Computed values

r2SCAN+U run on CuCrTeO6 (P42nm) finished: ΔH_f = -1.3 eV atom⁻¹
LDA run on SnPbAs2 (R3m) finished: ΔH_f = 0.0 eV atom⁻¹
r2SCAN+rVV10 run on F4 Rh1 (Cmmm, orthorhombic) finished: ΔH_f = -1.6 eV atom⁻¹
r2SCAN run on Mg8AgZn2 (C2/m) finished: ΔH_f = -0.1 eV atom⁻¹
r2SCAN+rVV10 run on Ge3 Te4 (Fd-3m, cubic) finished: ΔH_f = 0.1 eV atom⁻¹
r2SCAN run on La1 Ni2 P2 (I4/mmm, tetragonal) finished: ΔH_f = -1.1 eV atom⁻¹
LDA run on Ca2 Cr1 I1 O3 (P4/nmm, tetragonal) finished: ΔH_f = -2.6 eV atom⁻¹
rMS-RPBEl run on La1 Ni1 Rh1 Sb1 Sn1 (P4/nmm, tetragonal) (remark: doubtful: it includes the strain energy of another functional's geometry) finished: ΔH_f = -0.8 eV atom⁻¹
SevenNet-0 (machine-learned potential) run on WSe3 (P4/mbm) (remark: doubtful: it includes the strain energy of another functional's geometry) finished: ΔH_f = -0.1 eV atom⁻¹
r2SCAN run on Ca2 N1 Tl1 (Cmcm, orthorhombic) finished: ΔH_f = -0.8 eV atom⁻¹
r2SCAN run on Mg2 Mn1 Rh9 (P4/mmm, tetragonal) finished: ΔH_f = -0.2 eV atom⁻¹
r2SCAN run on Mo4 Nb5 Ta2 (C2/m, monoclinic) finished: ΔH_f = -0.1 eV atom⁻¹
r2SCAN run on LaSc3O6 (P63/mmc) finished: ΔH_f = -3.6 eV atom⁻¹
r2SCAN run on In2 Ni3 O6 (C2/m, monoclinic) finished: ΔH_f = -1.4 eV atom⁻¹
r2SCAN run on H4 Lu1 Y1 (P4/mmm, tetragonal), superlattice with 1/1 periodicity finished: ΔH_f = -0.8 eV atom⁻¹
r2SCAN+U run on YCu3Ti4O12 (Im-3) finished: ΔH_f = -2.7 eV atom⁻¹
PET-OMATPES (a learned potential that was trained on r2SCAN), at its own relaxed structure and not DFT's run on Cl5 Ta1 (C2/m, monoclinic) finished: ΔH_f = -1.6 eV atom⁻¹; vs experimental value: formation enthalpy -859.8 kJ/mol, or -1.485 eV/atom (298 K)
r2SCAN run on Ga3 Ge2 Ru1 Sc3 (P-62m, hexagonal) finished: ΔH_f = -0.8 eV atom⁻¹
r2SCAN run on YMg9Ag3 (C2/m) finished: ΔH_f = -0.1 eV atom⁻¹
r2SCAN run on As4 Ba2 Pd1 Pt3 (P-4m2, tetragonal) finished: ΔH_f = -0.9 eV atom⁻¹
r2SCAN run on Cu1 Ni14 Si1 (Amm2, orthorhombic) finished: ΔH_f = -0.1 eV atom⁻¹
rev-vdW-DF2 run on Mo1 Se8 V1 W2 (P2, monoclinic) finished: ΔH_f = -0.5 eV atom⁻¹
PET-MAD-S 1.6 (machine-learned potential) run on I6 Rh1 Tl1 Zn1 (P312, trigonal) finished: ΔH_f = -0.6 eV atom⁻¹
r2SCAN run on Se1 Te1 Zr4 (C2/m, monoclinic) finished: ΔH_f = -0.8 eV atom⁻¹
r2SCAN+SOC run on Ru1 Zr5 (Cmmm, orthorhombic) finished: ΔH_f = -0.2 eV atom⁻¹
r2SCAN run on Li2 O5 Zn4 (I-4, tetragonal) finished: ΔH_f = -1.7 eV atom⁻¹
r2SCAN run on Cu1 Ni7 P8 Sc8 (Pm, monoclinic), non-spin-polarized finished: ΔH_f = -1.2 eV atom⁻¹
r2SCAN run on B1 Co4 Ho1 (P6/mmm, hexagonal) finished: ΔH_f = -0.2 eV atom⁻¹
PBEsol run on Ba3 Nb2 O9 Ti1 (P-3m1, trigonal) finished: ΔH_f = -3.1 eV atom⁻¹
r2SCAN run on Cs5 F6 K1 (C2/m, monoclinic) finished: ΔH_f = -2.9 eV atom⁻¹
r2SCAN run on BaSb2O6 (Fddd) finished: ΔH_f = -2.0 eV atom⁻¹
r2SCANh run on Bi3 In1 O36 Ta12 (Cm, monoclinic) finished: ΔH_f = -2.8 eV atom⁻¹